Simulation summary

InTe in P63/mmc, sheet, 1 layer by PET-MAD-S 1.6+D3(BJ) (machine-learned potential) -> energy of cleavage 0.30 J/m²
zinc-blende germanium carbide, P(Ge), 1 in 16 by DFT (PBEsol) (remark: doubtful) -> net spin magnetisation per cell 0.304 μB, maximum local spin moment 0.005 μB